Computed values

Calculations on the (112) face of copper niobium oxide Cu3NbO4 in I-42m (terminated by O over Cu3Nb and, on the other side, terminated by 3 O over Cu3Nb) with r2SCAN meta-GGA yield an average tensile surface stress (τ_11 + τ_22)/2 of -0.7 N/m.

Calculations on the (102) face of yttrium bismuth oxide Y2BiO5 in P2_1/c (terminated by 2 Y over YBi and, on the other side, terminated by YBi over 10 O) with r2SCAN meta-GGA yield an average tensile surface stress (τ_11 + τ_22)/2 of -0.2 N/m.